crystal  symmetry  functional  remark  result
NbS3-I  #2  r2SCAN+rVV10  -  total spin moment per formula unit 0.00 μB
Tm2O2S  #164  PBEsol+SOC  other calculations of this phase find no net moment  magnetic moment per formula unit 3.58 μB